First-principles data

crystal	space group	case	functional	remark	result
TiPt3Cu2	P2/m, No. 10	-	HSE	-	DOS near EF (about ±0.4 eV) 0.296 states/eV per atom
FeNi2MgN	P4/mmm	-	HSE	-	DOS near EF (about ±0.4 eV) 0.272 states/eV per atom; spin polarization near the Fermi level -8.85 %; largest local magnetic moment (spin contribution) 2.763 Bohr magnetons
In7N3Sb4	R3, No. 146	-	r²SCAN	-	DOS near EF (about ±0.4 eV) 0.209 states/eV per atom
FeRh4ZnIn2	P4/mmm, No. 123	neutral In vacancy (V_{In}) (site 1 of 2), 32-atom supercell	GGA-PBEsol	-	DOS near EF (about ±0.4 eV) 0.509 states/eV per atom; spin polarization near the Fermi level -4.73 %; total spin magnetic moment of the cell 17.71 Bohr magnetons; largest local magnetic moment (spin contribution) 3.308 Bohr magnetons
YPtSi	Pnma, No. 62	-	GGA-PBEsol	-	DOS near EF (about ±0.4 eV) 0.413 states/eV per atom
MgCu8In3	P3m1, No. 156	neutral Cu vacancy (V_{Cu}) (site 1 of 4), 36-atom supercell	N12	-	DOS near EF (about ±0.4 eV) 0.287 states/eV per atom
Ga6Se3S2	R-3m, No. 166	-	BEEF-vdW	-	DOS near EF (about ±0.4 eV) 0.192 states/eV per atom
corundum-type Ti2O3	R-3c, No. 167	substitutional F on the O site (F_{O}), 16.7% F doping	HSE	-	DOS near EF (about ±0.4 eV) 0.206 states/eV per atom
BaSrNi6	R-3m	1 + 1 superlattice	WC	doubtful	DOS near EF (about ±0.4 eV) 1.266 states/eV per atom
Ti5NbIr6	Immm, No. 71	-	r2SCAN+rVV10	-	DOS near EF (about ±0.4 eV) 0.570 states/eV per atom
Hf4S3Se3Te2	P1, No. 1	neutral S vacancy (V_{S}) (site 3 of 3), 24-atom supercell	HSEsol	-	DOS near EF (about ±0.4 eV) 0.216 states/eV per atom
CrN	I4/mmm, No. 139	substitutional Cd on the Cr site (Cd_{Cr}), site fraction 1/16	r²SCAN	-	DOS near EF (about ±0.4 eV) 0.372 states/eV per atom; spin polarization near the Fermi level -9.77 %; total spin magnetic moment of the cell 3.464 Bohr magnetons; largest local magnetic moment (spin contribution) 2.453 Bohr magnetons
Ir3Fe3Pd	Cmcm, No. 63	at a pressure of 3 GPa	TM	-	DOS near EF (about ±0.4 eV) 1.003 states/eV per atom; largest local magnetic moment (spin contribution) 2.741 Bohr magnetons
VW3S3Se5	P3m1	-	v2-sregTM	-	DOS near EF (about ±0.4 eV) 0.193 states/eV per atom; spin polarization near the Fermi level -29.53 %; largest local magnetic moment (spin contribution) 0.814 Bohr magnetons
In4HgSe3	P2/c	-	GGA-PBEsol	-	DOS near EF (about ±0.4 eV) 0.313 states/eV per atom
Hf2WTiC4	R3m, No. 160	neutral Ti antisite on the W site (Ti_{W}), 32-atom supercell	v2-sregTM	-	DOS near EF (about ±0.4 eV) 0.228 states/eV per atom